| compound | symmetry | method | remark | magnetic moment [μB per formula unit] |
|---|---|---|---|---|
| BaInNaTe2 | P3m1 | r2SCAN+rVV10 | - | 0.00 |
| AsS3 | P4132 | r2SCAN+rVV10 | - | 0.00 |
| Fe4Ni3Pt4 | Immm | DFT (r2SCAN) | - | 16.03 |
| CdCo2Ge | Fm-3m | DFT-LDA | - | 0.00 |
| Tl3Y | P63/mmc | DFT (r2SCAN) | - | 0.00 |
| RbS2V | R-3m | WC | another spin order may be lower | 2.0 |
| AgMg7 | P-6m2 | DFT (r2SCAN) | - | 0.00 |
| Ca5Ga2N4 | Cmce | DFT (r2SCAN) | - | 0.69 |
| AgCu2GaO4 | I-42m | HISS | another spin order may be lower | 2.0 |
| SeTe | C2/m | r2SCAN+rVV10 | - | 0.00 |
| AuI3Rb | C2/m | DFT (PBE) | - | 0.00 |
| HoTi2Al | Cmcm | DFT (r2SCAN) | 4f moments left out | 0.00 |
| Cd2PdSm6 | P-62m | DFT (r2SCAN) | 4f moments left out; the magnetic order is undecided | 0.41 |
| O9SeZr3 | P-3 | r2SCAN+rVV10 | - | 0.00 |
| CuNi4Pt4 | I4/mmm | DFT (PBEsol) | - | 3.96 |
| Al5Fe4Ga | P4/mmm | DFT (PBEsol) | another spin order may be lower | 1.27 |